{"compound": "CdHg4Te5", "space_group": "I-4", "method": "PBEsol", "unit cell volume [Å³]": 688.6, "number of formula units Z": 2, "volume per atom [Å³]": 34.43}
{"compound": "AsMg3P7Sr2", "space_group": "Cm, no. 8", "method": "PBEsol", "unit cell volume (26 atoms) [Å³]": 543.7, "volume per atom [Å³]": 20.91}